Calculated properties

At the DFT (PBEsol) level, ZrTi6Sn4 (R-3m) shows a volume of the conventional unit cell (hexagonal axes) of 616.7 Å³ and a number of atoms in the cell of 33.

At the SevenNet-0 (machine-learned potential) level, TaZrVN3 (P-6) shows a unit cell volume (Z = 1) of 68.59 Å³ and a volume per atom of 11.43 Å³.

According to r²SCAN+D3(BJ), AlGaO3 (Cmc21) has a volume of the conventional unit cell (20 atoms) of 196.0 Å³.

According to GAM, Ba2LaSbO6 (Fm-3m) has a volume of the unit cell of 668.4 Å³ and a number of formula units Z of 4.